First-principles data

HISS run on In₃GaSb₄ [P4̄m2, no. 115] finished: calculated Eg (direct) = 0.547 eV